Simulation summary

formula  symmetry  functional  result
ordered NbAs0.75P0.25  No. 8  GGA-PBEsol  unit-cell volume 267.8 Å³; number of atoms in the cell 16
Ti2Cr3Mo  No. 166  r²SCAN  cell volume V (hexagonal axes) 254.3 Å³; number of atoms in the cell 18